First-principles data

[GGA-PBEsol] Cu2TlAlSe4 (Ama2): unit-cell volume (32 atoms) = 745.5 Å³